Calculated properties

SevenNet-l3i5 (machine-learned potential) run on rock-salt scandium nitride finished: unit cell volume = 91.78 Å³, number of formula units Z = 4, volume per atom = 11.47 Å³
optB88-vdW run on B2 NiGa (No. 221) finished: unit-cell volume (Z = 1) = 24.84 Å³
DFT (r2SCAN) run on Zr5Ge3 (P63/mcm) finished: volume of the conventional unit cell = 317.8 Å³, number of formula units Z = 2
DFT (r2SCAN) run on Au2CuZn4 (No. 166) finished: unit cell volume (hexagonal axes) = 331.0 Å³, number of formula units Z = 3
DFT (PBEsol) run on Sr (strontium) (No. 229) finished: volume of the conventional unit cell (2 atoms) = 102.2 Å³, volume per atom = 51.08 Å³
B3LYP run on X2-YSO (No. 15) finished: cell volume V (Z = 8) = 884.5 Å³, volume per atom = 13.82 Å³
PBE+U run on HfZr2SiO8 (Cmm2) finished: unit-cell volume (24 atoms) = 279.6 Å³
hybrid DFT (HSE06) run on MgZnSe2 (P1) finished: volume of the unit cell (8 atoms) = 197.5 Å³, volume per atom = 24.69 Å³
DFT (r2SCAN) run on TaRuP (No. 216) finished: volume of the conventional unit cell = 197.2 Å³, number of atoms in the cell = 12, volume per atom = 16.43 Å³
PBE+U run on EuTl3Sb2As (No. 194) finished: volume of the unit cell (Z = 2) = 492.8 Å³
DFT (r2SCAN) run on KFe2N2 (I4/mmm) finished: volume of the conventional unit cell (Z = 2) = 155.8 Å³
DFT (PBE) run on MnPdCo2 (No. 99) finished: volume of the conventional unit cell = 101.9 Å³, number of formula units Z = 2
DFT (r2SCAN) run on Ga2AlN3 (No. 156) finished: volume of the unit cell (Z = 2) = 133.0 Å³
DFT (r2SCAN) run on Sr5CaO6 (C2/m) finished: unit-cell volume = 398.6 Å³, number of formula units Z = 2, volume per atom = 16.61 Å³
r2SCAN+rVV10 run on RaIBr (F-43m) finished: unit-cell volume (12 atoms) = 542.2 Å³
r2SCAN+U run on Lu24Cu7WO48 (P1) finished: unit-cell volume (Z = 1) = 984.8 Å³